Simulation summary

Hf₂Nb₂CrN₅ in I4/mmm by r2SCAN (remark: another spin order may be lower) → total magnetic moment 2.52 μB/formula unit
Zn₃In₃GaAl₃SnSbN₁₂ in P1 by r²SCAN+rVV10 → total magnetic moment 0.00 μB/formula unit
Ag₃CuAl₄Ge₄S₁₆ in P4̄ by HSE06 → total magnetic moment 0.00 μB/formula unit
TaVSe5 in I4mm by HSE06 (remark: another spin order may be lower) → total magnetic moment 0.63 μB/formula unit
EuCd₂Sb₂ in P3̄m1 by RPBE → total magnetic moment 6.99 μB/formula unit
L12 Pt₃Mn in Pm3̄m by r2SCAN → total magnetic moment 4.65 μB/formula unit
Na₄U₃HfN₈ in R3̄m by r2SCAN → total magnetic moment 0.00 μB/formula unit
BaP₃ in C2/m by r2SCAN → total magnetic moment 0.00 μB/formula unit
La3MnPd12 in P4/mmm by r2SCAN → total magnetic moment 0.00 μB/formula unit
LaAg₃Sb₂S₆ in R3 by r²SCAN+rVV10 → total magnetic moment 0.00 μB/formula unit
K₃NbSe₄ in Pnma by r²SCAN+rVV10 → total magnetic moment 0.00 μB/formula unit
barium hypomanganate in R3̄m by r²SCAN+rVV10 (remark: other calculations of this phase find no net moment) → total magnetic moment 4.00 μB/formula unit
FePdPtZn in I-4m2 by r2SCAN → total magnetic moment 3.86 μB/formula unit
EuZn2Ge2 in I4/mmm by r2SCAN → total magnetic moment 6.99 μB/formula unit
Mn₃SnN in Cmcm by r2SCAN → total magnetic moment 0.00 μB/formula unit
Cs₂CuPuI₆ in C2/m by r²SCAN+U → total magnetic moment 0.00 μB/formula unit
Li₂MnSn in P4/nmm by r2SCAN → total magnetic moment 0.00 μB/formula unit
Ag2TiS3 in P31m by r²SCAN+rVV10 → total magnetic moment 0.00 μB/formula unit
CoGaAs in F4̄3m by r2SCAN → total magnetic moment 0.00 μB/formula unit
Ba₂Ce₄Ru₁₁ in P3̄m1 by r2SCAN (remark: the magnetic order is undecided) → total magnetic moment 0.69 μB/formula unit
RbNbTeO₆ in Imma by r2SCAN → total magnetic moment 0.00 μB/formula unit
Cs₂PoO₃ in P3̄ by r2SCAN → total magnetic moment 0.00 μB/formula unit
Ba₂WP₃ in C2/m by r2SCAN → total magnetic moment 0.00 μB/formula unit
Re₂P in Pnma by r2SCAN → total magnetic moment 0.00 μB/formula unit